[DFT-PBEsol] AgW3 (Fm-3m) (remark: doubtful): mean magnitude of the group velocity on the Fermi surface = 2.402 10⁵ m/s
[hybrid DFT (HSE06)] Sc2CuGa (P4/mmm) (remark: doubtful): mean magnitude of the group velocity on the Fermi surface = 4.349 10⁵ m/s